tetragonal CuRhYGe2 [I-4m2, No. 119]
functional: DFT (r2SCAN)
formation energy: -0.69 eV per atom